{"formula": "Mn2ZnNa2O6", "sg": "C2/m, No. 12", "xc": "r²SCAN+U", "energy above hull [meV/atom]": 0.0, "density [g/cm³]": 4.39}
{"formula": "Zn2LiRb3F8", "sg": "P-3m1, No. 164", "xc": "r2SCAN", "mean Bader charge (Rb) [e]": 0.91, "mean Bader charge (Li) [e]": 0.93, "mean Bader charge (Zn) [e]": 1.43, "mean Bader charge (F) [e]": -0.81}
{"formula": "amorphous Ti62Bi17Te21 oxide", "xc": "r²SCAN+rVV10", "remark": "a learned potential made the glass", "density [g/cm³]": 5.21}
{"formula": "RhCoSrSi2", "sg": "I-4m2, No. 119", "xc": "r2SCAN", "elastic constant (C11) [GPa]": 220, "elastic constant (C12) [GPa]": 80.1, "elastic constant (C13) [GPa]": 51.9, "elastic constant (C33) [GPa]": 75.3, "elastic constant (C44) [GPa]": 81.1, "elastic constant (C66) [GPa]": 102}
{"formula": "thortveitite-type In2Si2O7", "case": "native indium interstitial (In_i), in the growth limit that most favours this defect", "xc": "r²SCAN with HSE06 band edges", "remark": "further charges may be stable", "formation energy with Fermi level at valence band top (charge +3) [eV]": -5.67, "formation energy with Fermi level at valence band top (charge +2) [eV]": -2.54}
{"formula": "Al4CdAs4S", "sg": "R3m, No. 160", "xc": "r2SCAN", "lattice thermal conductivity along a at 300 K by the Boltzmann equation in r2SCAN [W/(m K)]": 25.65, "lattice thermal conductivity along b at 300 K by the Boltzmann equation in r2SCAN [W/(m K)]": 25.65, "lattice thermal conductivity along c at 300 K by the Boltzmann equation in r2SCAN [W/(m K)]": 8.72, "free path beyond which half of the heat is carried at 300 K by the Boltzmann equation in r2SCAN [nm]": 93.1, "mean lattice thermal conductivity with one isotope of each element at 300 K by the Boltzmann equation in r2SCAN [W/(m K)]": 20.24, "share of the heat-carrying phonons' scattering that is by four-phonon collisions at 300 K by the Boltzmann equation in r2SCAN [%]": 13.9}
{"formula": "SrBaS2", "sg": "P4/nmm, No. 129", "xc": "r²SCAN+rVV10", "field gradient Vzz (Ba) [×10²¹ V/m²]": 3.44, "field gradient's asymmetry (Ba)": 0.00, "quadrupole coupling size (Ba) [MHz]": 19.6, "highest NQR line (Ba) [MHz]": 9.82, "field gradient Vzz (Sr) [×10²¹ V/m²]": -2.66, "field gradient's asymmetry (Sr)": 0.00}
{"formula": "W2B", "sg": "I4/mcm", "xc": "Meep, on r²SCAN", "wire-grid extinction ratio at 365 nm [dB]": 40.3, "wire-grid transmittance at 365 nm [%]": 63}
{"formula": "TiS2 contact to 1L-phosphorene", "xc": "r²SCAN+rVV10 with HSE06 band edges", "remark": "this method failed a lab check: a barrier's change between two contacts, against spectra", "electron barrier [eV]": 1.30, "hole barrier [eV]": 0.222}
{"formula": "CuNiCoGe2", "sg": "Pmma, No. 51", "xc": "r2SCAN", "nearest neighbours (Ni–Ge) [Å]": 2.38, "nearest neighbours (Co–Ge) [Å]": 2.40, "nearest neighbours (Cu–Cu) [Å]": 2.50}
{"formula": "LiCu2BP2O10H2", "sg": "P212121, No. 19", "xc": "r²SCAN shifted to the HSE06 gap", "onset of direct absorption at 1 per μm [eV]": 4.15, "calculated onset above band gap [eV]": 0.07, "onset of direct absorption at 10 per μm [eV]": 4.16, "direct absorption at 589 nm [per μm]": 0.00, "efficiency of an ideal solar cell 0.5 μm thick by direct absorption [%]": 0.0}
{"formula": "Mn3TeO8", "sg": "P1", "xc": "r²SCAN+U shifted to the HSE06 gap", "refractive index at 589 nm (at 31° from a)": 2.45, "refractive index at 589 nm (at 14° from c)": 2.59, "refractive index at 589 nm (at 32° from b)": 2.75}
{"formula": "Pb2P2S6", "sg": "P21/c", "xc": "r²SCAN + spin-orbit coupling", "valence spin splitting [meV]": 0.00, "valence spin splitting coefficient α [eV Å]": 0.00, "conduction spin splitting [meV]": 0.00, "conduction spin splitting coefficient α [eV Å]": 0.00}
{"formula": "BaIr2Si2", "sg": "Fddd", "xc": "r2SCAN", "states at Fermi level with spin-orbit coupling [per eV per atom]": 0.52}
{"formula": "IrRh6Cr2", "sg": "C2/m, No. 12", "xc": "r²SCAN + spin-orbit coupling", "spin magnetisation [T]": 0.27}
{"formula": "Li2MnSiO4", "sg": "Pmn21", "xc": "r²SCAN+U", "bulk modulus [GPa]": 95}
{"formula": "ZnSeO4", "sg": "Cmcm, No. 63", "xc": "r2SCAN", "rms displacement along one axis at 298 K (Zn) [Å]": 0.096, "rms displacement along one axis at 298 K (Se) [Å]": 0.074, "rms displacement along one axis at 298 K (O) [Å]": 0.097}
{"formula": "AlIn3Mg2O8", "sg": "C2/m, No. 12", "xc": "r2SCAN", "density [g/cm³]": 5.57, "energy above competing phases [meV/atom]": 55, "cohesive energy [eV/atom]": 5.03}
{"formula": "NbGaO4", "sg": "I-4, No. 82", "xc": "BLYP", "remark": "doubtful", "hole mass (harmonic mean over directions) [m_e]": 4.325}
{"formula": "rhombohedral Bi2Se3(0001) deposited on rhombohedral Bi2GeTe4(0001)", "xc": "r²SCAN+rVV10", "work of separation [J/m²]": 0.319, "shortest distance across [Å]": 3.74}
{"formula": "ScHf3N4", "sg": "Pm-3m", "case": "(110) surface, ending in half a plane of Hf2N2 over ScHfN2", "xc": "r2SCAN", "surface energy [J/m2]": 2.40}
{"formula": "Heusler Ni2ZrGa", "sg": "Fm-3m", "xc": "r2SCAN", "reflectance (450 nm) [%]": 45, "reflectance (550 nm) [%]": 44, "reflectance (633 nm) [%]": 49, "reflectance (650 nm) [%]": 47}
{"formula": "Cu3SeCl2", "sg": "Cc, No. 9", "xc": "r2SCAN", "states at the Fermi level per eV per atom of its element (Cu 3d)": 0.64, "states at the Fermi level per eV per atom of its element (Se 4p)": 1.16, "states at the Fermi level per eV per atom of its element (Cl 3p)": 0.21}
{"formula": "LaTaB4", "sg": "P6/mmm", "xc": "r2SCAN", "field gradient Vzz (La) [×10²¹ V/m²]": -23.7, "field gradient's asymmetry (La)": 0.00, "quadrupole coupling size (La) [MHz]": 118, "highest NQR line (La) [MHz]": 25.3, "field gradient Vzz (Ta) [×10²¹ V/m²]": 4.01, "field gradient's asymmetry (Ta)": 0.00}